compound, space group, case, theory, result
Ga6AlAsSb6, Imm2, "+1% uniaxial strain along [100], other dimensions held", PBEsol, strain energy per atom 0.877 meV atom⁻¹; uniaxial stress σ (positive in tension) 1.005 GPa
Mg30CdZnO32, #123, -, r2SCAN, percentage change in lattice constant a for a volume change of 1% 0.33; % change in c per 1% change in cell volume 0.34